{"compound": "NiSe", "space_group": "P4/nmm", "system": "double counting: fixed, kelvin: 600", "method": "PBEsol+DMFT at 600 K with a fixed double counting", "magnetic-ion contribution to the states at the poorer edge of the DMFT gap (0 if there is no gap or a wide band sets it) [%]": 0.0, "electronic heat capacity coefficient by DMFT [mJ/(mol K²)]": 7.8}
{"compound": "Ba3Rh2O7", "space_group": "I4/mmm", "system": "double counting: following, kelvin: 600", "method": "PBEsol+DMFT at 600 K", "magnetic-ion contribution to the states at the poorer edge of the DMFT gap (0 if there is no gap or a wide band sets it) [%]": 0.0, "electronic heat capacity coefficient by DMFT [mJ/(mol K²)]": 37}